Calculated properties

At the DFT (r2SCAN) level, Sc5GeS5 in C2/m (remark: metallic, and in good metals electrons carry most of the heat) shows an electronic contribution to the thermal conductivity at 300 K (Wiedemann–Franz law) of 28 W/(m·K), a ratio of bulk modulus to shear modulus of 1.43, a longitudinal sound velocity vL of 6.80 km/s, a shear-wave speed cs of 4.09 km/s, a mean sound velocity vm of 4.53 km/s, a T_Debye of 498 K and a minimum lattice thermal conductivity of 1.1 W/(m·K).
According to DFT (r2SCAN), the scandium magnesium oxide Sc6Mg2O in Fm-3m (remark: metallic, and in good metals electrons carry most of the heat) has an electronic contribution to the thermal conductivity at 300 K (Wiedemann–Franz law) of 11 W/(m·K), a ratio of bulk modulus to shear modulus of 1.49, a longitudinal sound velocity vL of 6.47 km/s, a shear-wave speed cs of 3.85 km/s, a mean sound velocity vm of 4.26 km/s, a T_Debye of 461 K and a minimum lattice thermal conductivity of 1.0 W/(m·K).